First-principles data

Zr$_5$TaSi$_4$ (P4/m); DFT-HSE06; unit-cell volume (Z = 1): 180.3 Å³
hcp magnesium metal; rVV10; unit-cell volume: 45.06 Å³; number of atoms in the cell: 2; volume per atom: 22.53 Å³
VMoN (P4/nmm); PET-OMat-S (machine-learned potential); unit cell volume: 67.41 Å³; number of atoms in the cell: 6
TiSb3P (Pm); DFT-PBEsol; conventional cell volume: 116.6 Å³; number of formula units Z: 1
Ta4GeSi7 (P4mm); HSE12s+SOC; cell volume (12 atoms): 175.4 Å³; volume per atom: 14.62 Å³
Hf$_3$InO (Pm$\bar{3}$m); DFT-r2SCAN; cell volume (Z = 1): 88.40 Å³
Cs$_2$NaFe$_3$O$_6$ (C2); DFT-r2SCAN; cell volume: 2412 Å³; number of atoms in the cell: 144
strontium orthostannate (Cmce); DFT-HSE06; unit cell volume (Z = 4): 414.6 Å³; volume per atom: 14.81 Å³